Simulation summary

r2SCAN run on NbFeB (space group Pnma, no. 62) finished: Fermi-level density of states = 0.27 per eV per atom
r2SCAN+U+rVV10 run on Na3Tl3MnCl8 (space group R-3m, no. 166) finished: average net Bader charge per Na atom = 0.88 e, average net Bader charge per Tl atom = 0.73 e, average net Bader charge per Mn atom = 1.46 e, average net Bader charge per Cl atom = -0.79 e
r2SCAN run on La2MgRh3P4 (space group P-4m2, no. 115) finished: average net Bader charge per La atom = 1.58 e, average net Bader charge per Mg atom = 1.62 e, average net Bader charge per Rh atom = -0.51 e, average net Bader charge per P atom = -0.82 e
r2SCAN run on Ga2Ti5N3 (space group R-3m) finished: hyperbolic spectral bandwidth Δ(ħω) = 0.00 eV, mean imaginary part of the interband dielectric function from 800 to 2500 nm = 40
r2SCAN+rVV10 with HSE06 band edges run on R-3m PdCoO2(01-12) on P63/mmc CuScO2(10-10) (remark: this method failed a lab check: a barrier's change between two metals on one substrate) finished: Schottky barrier to the conduction band = 2.19 eV, Schottky barrier to the valence band = 1.46 eV
r2SCAN run on Sc2WNi9 (space group P4/mmm) finished: dip position in the reflection spectrum = 630 nm, reflectance at the dip minimum = 61 %
HSE06 run on beta-silicon nitride, point defect Cr_i (remark: further charges may be stable) finished: zero-phonon line for electron capture in charge state +2 = 3.90 eV, mean phonon energy ħω for electron capture at q = +2 = 78 meV, Eem (radiative e⁻ capture, initial charge +2) = 3.06 eV
r2SCAN+rVV10 run on BiHgO2Br (space group P21/m, no. 11) finished: V/N = 20.4 Å^3/atom
r2SCAN run on copper aluminum ditelluride (CuAlTe2) (space group R-3m, no. 166) finished: ρλ figure of merit for basal-plane transport = 19.07 10⁻¹⁶ Ω m², product of resistivity and electron mean free path along the c direction = 17.64 10⁻¹⁶ Ω m²
r2SCAN run on NiBi3 (space group Pnma, no. 62) finished: V/N = 27.6 Å^3/atom
r2SCAN run on Zr2TiZnN (space group P4/mmm) finished: volume-normalized absorption cross section of a small nanosphere in water (400–700 nm) = 13 μm²/μm³, volume-normalized absorption cross section of a small nanosphere in water (700–1350 nm) = 4.8 μm²/μm³
r2SCAN+rVV10 run on NaI (100) [Fm-3m]/TiS2 (0001) [P-3m1] finished: work of separation (WoS) = 0.229 J m⁻², shortest film–substrate distance = 3.38 Å, interfacial dipole shift = -0.236 eV